{"compound": "ZrCdO3", "space_group": "Pnma, No. 62", "method": "GGA-PBEsol", "remark": "doubtful", "directional harmonic mean hole mass ⟨1/m_h*⟩⁻¹ [m₀]": 4.284}
{"compound": "GaN", "space_group": "P63mc", "system": "Al migration by the interstitial mechanism, wurtzite, charge +1", "method": "HSE06 hybrid DFT", "E_mig within the (0 0 1) plane [eV]": 1.44}
{"compound": "Pd3NiZrHf2As4", "space_group": "Pm, No. 6", "method": "r2SCAN+SOC", "remark": "The undoped crystal's own electrons and holes change the coefficient by 10 μV/K or more up to 10²⁰ per cm³ at 300 K, up to 10²¹ at 600 K and up to 10²¹ at 900 K, and the second set's often at heavier doping and lower temperature too. Those values, of which some even have their sign reversed, hang on the overlap, and on giving electrons and holes the same relaxation time. r2SCAN can close a real gap. HSE06 gives these bands no gap", "undoped conductivity-to-relaxation-time ratio in the third most conductive principal direction at 300 K [×10¹⁸ per Ω m s]": 11, "undoped conductivity-to-relaxation-time ratio in the third most conductive principal direction at 600 K [×10¹⁸ per Ω m s]": 12, "undoped conductivity-to-relaxation-time ratio in the third most conductive principal direction at 900 K [×10¹⁸ per Ω m s]": 14}
{"compound": "Ta3GeC", "space_group": "Cmcm, No. 63", "method": "r2SCAN meta-GGA", "bulk modulus [GPa]": 243}
{"compound": "Ta2La2BaN6", "space_group": "I4/mmm, No. 139", "system": "(103) slab, N termination above La and N", "method": "r2SCAN meta-GGA", "outward shift δz of outer N atoms with respect to mid-slab [Å]": -0.50}
{"compound": "rock-salt BaS", "system": "geometry from r2SCAN plus rVV10 nonlocal correlation", "method": "r2SCANh", "theoretical min. direct gap [eV]": 3.25, "measured": "smallest direct gap = 3.94 eV (NaCl structure, 2 K, at X)"}
{"compound": "La2MgSi3", "space_group": "Fmmm", "method": "r2SCAN meta-GGA", "colour parameter L*": 72, "redness (a*)": 1, "yellowness (b*)": -1, "colour coordinate C* (CIELAB)": 1}
{"compound": "GaW", "space_group": "Cmce, No. 64", "method": "r2SCAN meta-GGA", "enthalpy of formation [eV atom⁻¹]": 0.0}
{"compound": "AuAgBaGeSe4", "space_group": "C2, No. 5", "method": "r2SCAN+rVV10", "theoretical direct gap E_g,dir with spin-orbit coupling included [eV]": 0.36}
{"compound": "Cd2Zr3O8", "space_group": "C2/m", "system": "+0.5% biaxial strain in the (010) plane", "method": "DFT-LDA", "theoretical band gap E_g [eV]": 3.1}
{"compound": "GdSbBr6", "space_group": "C2", "method": "r2SCAN+rVV10", "Sb quadrupolar coupling constant C_Q (absolute value) [MHz]": 5.84, "highest-frequency Sb NQR line [MHz]": 1.69}
{"compound": "InCu", "space_group": "Cmcm, No. 63", "method": "r2SCAN meta-GGA", "(ρλ)_max (worst transport axis) [×10⁻¹⁶ Ω m²]": 9.79}
{"compound": "Nb(110)–TiAl-ended Ti3AlN(001) interface", "method": "r2SCAN+rVV10", "work of separation [J/m2]": 3.41, "metal–substrate work of adhesion W_a (not exceeding 2σ_metal) [J/m2]": 3.41, "contact angle [°]": 68, "equilibrium interface separation d_eq [Å]": 2.35}
{"compound": "RuTe2", "space_group": "Pa-3, No. 205", "system": "T = 300 K", "method": "r2SCAN meta-GGA", "κ_lat [W/mK]": 17, "κ_L (isotopically pure) [W/mK]": 19, "lattice thermal conductivity at a crystallite size of 100 nm [W/mK]": 9.8, "phonon thermal diffusivity D_ph [mm²/s]": 9.6, "ρc_v [MJ/(m³ K)]": 1.76, "specific-heat-weighted anharmonic phonon linewidth in percent of frequency": 0.21}
{"compound": "CuLi2O2", "space_group": "C2/m, No. 12", "method": "HSE06 hybrid DFT", "electronic contribution to the dielectric constant": 3.62, "optical refractive index": 1.90, "double refraction": 0.305, "reflectance R (hν < E_g)": 0.097, "electronic polarisability [Å³ per formula unit]": 5.08}
{"compound": "Cs2CoS2", "space_group": "Ibam", "system": "at 300 K", "method": "r2SCAN+rVV10", "median phonon mean free path for heat conduction [nm]": 15, "median speed of heat-carrying phonons [km s⁻¹]": 1.7, "median phonon lifetime (heat-carrying modes) [ps]": 6.8}